Calculated properties

* CsCe2Br7 (space group Pnma): hybrid DFT (HSE06) calculated minimum direct energy gap 4.34 eV
* Ce1 Er1 S3 (space group P2₁/m), (001) face, S-terminated, with Er beneath: DFT (r2SCAN) work function 4.2 eV
* Sb1 Sn2 Zr8 (space group C2/m): DFT (r2SCAN) free-carrier plasma energy without interband screening 2.55 eV, lowest bare plasma energy over all polarisations 2.10 eV, lowest plasmon frequency 16.56 eV, negative of the ratio of the real to the imaginary part of the permittivity at 633 nm 0.04, fraction of incident sunlight absorbed by an opaque specimen 43 %, daylight transmittance of a 10 nm film 22 %
* HfHSeI (space group R3m): r2SCAN+rVV10 average Hf Bader charge 2.02 e, average H Bader charge -0.58 e, average Se Bader charge -0.95 e, average I Bader charge -0.49 e
* Al1 Bi1 O8 V2 (space group P3̄m1): r2SCAN shifted to the HSE06 gap + SOC static refractive index n(0) 2.14, high-frequency dielectric constant 4.59, refractive index at 589 nm 2.23, Δn(λ → ∞) 0.085, double refraction for 589 nm light 0.070, Abbe number 18
* Ca3 Mg1 Sr2 (space group Cmmm): DFT (r2SCAN) main component V_zz of the EFG tensor at Mg -0.48 ×10²¹ V/m², EFG asymmetry (Mg) 0.07, Mg NQCC (absolute value) 2.30 MHz, highest pure quadrupole resonance frequency of magnesium 0.690 MHz
* Ir6 O19 Sr4 (space group I23): DFT (r2SCAN) D_calc 7.53 g/cm3, decomposition energy ΔE_d (compound minus competing phases) -16 meV/atom, atomization energy per atom 5.14 eV per atom, density of states at the Fermi energy 0.20 per eV per atom
* Mn1 Pd6 Zn5 (space group Cmmm): Meep, on r2SCAN image contrast of the mask's dense lines 95.6 %, best focus (BF) difference between two pitches on the photomask 8.6 nm
* barium pentatitanate (space group P2₁/c): r2SCANh calculated minimum direct energy gap 4.04 eV, calculated energy gap including spin-orbit interaction 4.04 eV, D_calc 4.59 g/cm3, decomposition energy ΔE_d (compound minus competing phases) 2 meV/atom; vs expt.: density 4.58 g/cm³ (monoclinic, X-ray density, X-ray diffraction)
* carbon (space group Fd3̄m), Znᵢ defect: DD-RSH-CAM (+/2+) double donor level above the valence band 1.87 eV, (+/2+) double donor level below the conduction band 3.71 eV
* Ga5 P3 S1 Se2 (space group Pmm2): DFT (r2SCAN) largest squared electromechanical coupling factor for thickness-shear vibration 1.0 %, largest thin-film piezoelectric coefficient e_31,f 0.17 C m⁻², maximum piezoelectric energy-harvesting figure of merit (FOM) 0.32 GPa
* Co2 Ni1 Sn2 (space group R3m): DFT (r2SCAN) D_calc 9.618 g/cm3, average nearest-neighbor distance 2.558 Å, a-axis lattice constant 4.134 Å, lattice constant c 14.49 Å, average distance from the Sn site to its 14 nearest neighbors 2.834 Å
* Al1 As1 Te1 (space group P2₁3): DFT (r2SCAN) average volume of aluminum atoms by Bader partitioning 7.5 Å³, average volume of arsenic atoms by Bader partitioning 28.4 Å³, average volume of tellurium atoms by Bader partitioning 33.2 Å³
* Co1 Ni1 Sc2 (space group Fm3̄m): DFT (r2SCAN) orbital-resolved DOS at E_F for Sc 3d (eV⁻¹ per Sc atom) 0.35, orbital-resolved DOS at E_F for Co 3d (eV⁻¹ per Co atom) 0.12, orbital-resolved DOS at E_F for Ni 3d (eV⁻¹ per Ni atom) 0.11
* SrLaMgTaO6 (space group Pc): DFT (r2SCAN) high-frequency dielectric constant 4.17, lattice contribution to the static dielectric constant 20.3, refraction index 2.04, optical birefringence 0.025, sub-bandgap reflectance 0.117, electronic polarizability 15.6 Å³ per formula unit
* Ga6 Mg4 Pd7 (space group Im3̄m): DFT (r2SCAN) N(E_F) 0.35 per eV per atom